* Mn2PtNi3 (P4/mmm): DFT (r2SCAN) net spin moment 1.6 μ_B/atom
* CsRu(CN)3 (P4bm): r2SCAN+rVV10 net spin moment 0.0 μ_B/atom
* Mo2Ga3Al7 (P321): DFT (r2SCAN) net spin moment 0.0 μ_B/atom
* PaNTe (P4/nmm): r2SCAN+D4 net spin moment 0.0 μ_B/atom
* Sc2S3 (Cmc21): HSEsol net spin moment 0.0 μ_B/atom
* FeTaTe2 (Cm): r2SCAN+rVV10 net spin moment 0.0 μ_B/atom
* AgCuInF6 (C2/c): DFT (r2SCAN) net spin moment 0.0 μ_B/atom
* CsRbPb2 (I41/acd): r2SCAN+rVV10 net spin moment 0.0 μ_B/atom
* PbGe4Si3 (I-42m): r2SCAN+rVV10 net spin moment 0.0 μ_B/atom
* Bi4As3Se (Pm): DFT (PBEsol) net spin moment 0.0 μ_B/atom
* CuFe(PO4)2 (R3): r2SCAN+U net spin moment 0.1 μ_B/atom
* TiNiIrZn (F-43m): DFT (r2SCAN) net spin moment 0.1 μ_B/atom
* CrPd6Ag (P4/mmm): DFT (r2SCAN) net spin moment 0.0 μ_B/atom
* Ti6CuGa (I4/mmm): DFT (r2SCAN) net spin moment 0.0 μ_B/atom
* Fe2Si3 (Pbcn): DFT (r2SCAN) net spin moment 0.0 μ_B/atom
* Os2CoGe (F-43m): TASK net spin moment 0.9 μ_B/atom